Calculated properties

We ran r2SCAN with spin–orbit coupling on holes in InPO4·H2O (No. 2) (remark: The holes are so heavy that they may hop rather than move in bands, which the calculation assumes) and found that its Seebeck coefficient at 300 K (doping 1e+18 per cm³) is 736 μV/K, its Seebeck coefficient at 300 K (doping 1e+19 per cm³) is 538 μV/K, its Seebeck coefficient at 300 K (doping 1e+20 per cm³) is 342 μV/K and its Seebeck coefficient at 300 K (doping 1e+21 per cm³) is 155 μV/K.